AgSbSn (space group I4mm, #107) by r2SCAN → unit-cell volume 145.0 Å³, number of formula units Z 2